compound  space group  theory  result
K$_3$Sr$_{16}$Sm$_5$SbAsS$_{22}$  Cm, no. 8  r2SCAN+rVV10  conventional cell volume (96 atoms) 2616 Å³
Mn$_4$IrPt$_3$Sn$_4$  P-43m, no. 215  PET-OMat-S (machine-learned potential)  conventional cell volume (Z = 1) 238.2 Å³
MgLaPd  P-62m, no. 189  DFT (PBEsol)  conventional cell volume 208.1 Å³; number of formula units Z 3
Ni$_4$AgCu  Amm2, no. 38  r2SCAN meta-GGA  conventional cell volume (12 atoms) 142.2 Å³
Rb$_2$HgSiSe$_4$  I-42m, no. 121  r2SCAN meta-GGA  conventional cell volume (16 atoms) 475.5 Å³
Cr$_3$O$_4$  I4$_1$/amd, no. 141  r2SCAN+U  conventional cell volume 291.2 Å³; number of formula units Z 4; volume per atom 10.40 Å³
Ba2CuO3  Immm  PET-OMAD-S (machine-learned potential)  conventional cell volume 200.3 Å³; number of atoms in the cell 12; volume per atom 16.69 Å³
Pd$_{13}$Sn$_2$  P-1, no. 2  r2SCAN+rVV10  conventional cell volume 228.6 Å³; number of atoms in the cell 15; volume per atom 15.24 Å³